First-principles data

Sc₂GeO₅ (space group C2/c) | r2SCAN | bulk over shear modulus 2.22 | longitudinal sound speed 7.14 km/s | transverse sound speed 3.79 km/s | mean sound speed 4.23 km/s | Debye temperature 544 K | minimum lattice thermal conductivity 1.5 W/(m K)
CaRh5Sb2 (space group Immm) | r2SCAN | states at the Fermi level 0.78 per eV per atom
amorphous Hf50La39Zr11 oxynitride with 13% N | r2SCAN+rVV10 (remark: a learned potential made the glass; this method failed its lab check; its conductivities tend to be low) | Allen-Feldman thermal conductivity at 300 K 0.762 W/(m K) | thermal diffusivity at 300 K 0.331 mm²/s
Cu₂ZnSiTeSe₃ (space group Cm), hole transport | r2SCAN with spin–orbit coupling (remark: The undoped crystal's own electrons and holes change the coefficient by 10 μV/K or more up to 10¹⁸ per cm³ at 600 K and up to 10¹⁹ at 900 K, and the second set's often at heavier doping and lower temperature too. Those values, of which some even have their sign reversed, hang on the gap, and on giving electrons and holes the same relaxation time. r2SCAN usually makes a gap too narrow. HSE06 gives these bands a gap of 1.27 eV) | Seebeck coefficient at 300 K (doping 1e+18 per cm³) 451 μV/K | Seebeck coefficient at 300 K (doping 1e+19 per cm³) 262 μV/K | Seebeck coefficient at 300 K (doping 1e+20 per cm³) 121 μV/K | Seebeck coefficient at 300 K (doping 1e+21 per cm³) 73 μV/K
Ti₃CrTe₈ (space group R3̄m), neutral chromium antisite on the titanium site (CrTi), 24-atom cell | PBEsol+DMFT | largest lasting moment of a d shell in the paramagnet 3.371 μB | largest instantaneous moment of a d shell 3.597 μB
samarium iron garnet (Sm₃Fe₅O₁₂) | r2SCAN+U (remark: 4f levels left out) | computed least direct gap 2.32 eV
FeCoSn₂ (space group P2/m) | PBEsol | density 8.72 g/cm³ | energy above competing phases 24 meV/atom | states at Fermi level 0.73 per eV per atom
NaInTe₂ (space group I4/mcm) | HSE06 | computed band gap 1.41 eV
B1 CaTe | LAK | isotropic shear modulus 25.9 GPa | isotropic Young's modulus 63.7 GPa | isotropic Poisson's ratio 0.230 | elastic constant C11 85.7 GPa | elastic constant C12 16.1 GPa | elastic constant C13 16.1 GPa
P63/mmc MoTe2(0001) on P63mc CdS(10-10) | r2SCAN+rVV10 with HSE06 band edges | valence offset (film less substrate) 1.18 eV | conduction offset (film less substrate) 0.20 eV [expt.: the interface of MoTe2 with CdS (wurtzite): valence band offset 0.9 eV (MoTe2's edge is the higher, textured CdS(0001) film on MoTe2(0001), photoemission)]
Sc₄GaC₂Bi (space group P6̄m2) | r2SCAN+rVV10 | computed band gap 0.00 eV
Rb3Ag3P2 (space group R-3m) | r2SCAN+rVV10 shifted to the HSE06 gap | refractive index at long wavelengths 2.61 | electronic permittivity 6.83 | refractive index at 589 nm 3.22 | birefringence at long wavelengths 0.120 | birefringence at 589 nm 0.516 | onset of direct absorption at 1 per μm 2.01 eV